DFT results

AuCuZr2Hf2 in P4/mmm, No. 123, (001) surface plane by r2SCAN meta-GGA → surface energy γ 1.6 J/m^2
Sr2GaO3Br in P4/nmm by r²SCAN+rVV10 → V/N 17 A^3/atom
Pd2NiZr in P4/mmm, No. 123 by r2SCAN meta-GGA → 4d-projected electron count per Zr site in the occupied bands 2.9, normalized first moment of the occupied Zr 4d projected density of states about E_F -4.05 eV, 3d-projected electron count per Ni site in the occupied bands 8.9, normalized first moment of the occupied Ni 3d projected density of states about E_F -2.45 eV, 4d-projected electron count per Pd site in the occupied bands 9.2, normalized first moment of the occupied Pd 4d projected density of states about E_F -4.55 eV
Ti2Sr5N6 in P-1, No. 2 by HSE06 hybrid DFT → calculated E_g^dir 2.73 eV, calculated SOC-corrected band gap 2.42 eV